With MACE-MPA-0 (machine-learned potential), we obtain for orthorhombic Zr2NbNi4Si4 (Imm2) a unit cell volume (22 atoms) of 307.8 Å³ and a volume per atom of 13.99 Å³. With PET-OMat-S (machine-learned potential), we obtain for tetragonal AgLiCaS2 (I-4m2) a unit-cell volume of 230.6 Å³ and a number of atoms in the cell of 10. With r2SCAN+rVV10, we obtain for orthorhombic CrSbSe3 (Pnma) a cell volume V of 469.8 Å³, a number of atoms in the cell of 20 and a volume per atom of 23.49 Å³. With DFT (PBEsol), we obtain for orthorhombic MoRu2Al6 (Fmmm) a conventional cell volume (Z = 4) of 510.2 Å³. Calculations on triclinic ZnSiO3 (P-1) with MACE-MPA-0 (machine-learned potential) yield a volume of the unit cell of 130.2 Å³ and a number of formula units Z of 2. With DFT (PBEsol), we obtain for monoclinic KSc2AgS4 (P2/m) a unit cell volume of 163.7 Å³ and a number of formula units Z of 1. Calculations on chalcopyrite CuBS2 with r2SCAN+D3(BJ) yield a cell volume of 221.6 Å³ and a number of formula units Z of 4. With MACE-MPA-0 (machine-learned potential), we obtain for CaCeCuO4 (Aem2) a unit cell volume (28 atoms) of 363.7 Å³. With r2SCAN meta-GGA, we obtain for hexagonal CaNi5 (P6/mmm) a unit cell volume of 80.34 Å³ and a number of atoms in the cell of 6. With r2SCAN meta-GGA, we obtain for tetragonal MgHfCuIn (P4mm) a unit-cell volume of 75.28 Å³ and a number of atoms in the cell of 4. With PET-MAD-S 1.6 (machine-learned potential), we obtain for orthorhombic W2MoS9 (Cmmm) a unit cell volume of 654.9 Å³ and a number of atoms in the cell of 24. With TM, we obtain for cubic RhAsTe (P2_13) a unit cell volume of 233.2 Å³ and a number of formula units Z of 4.